We ran r²SCAN on orthorhombic Sn₇Ag₅Ba [Imm2] and found that its resistivity–mean free path product along the worst axis is 23.4 ×10⁻¹⁶ Ω m².
When rhombohedral PdRh₂Cr [R3̄m] is calculated with r²SCAN, the resistivity–mean free path product along the worst axis is 22.8 ×10⁻¹⁶ Ω m².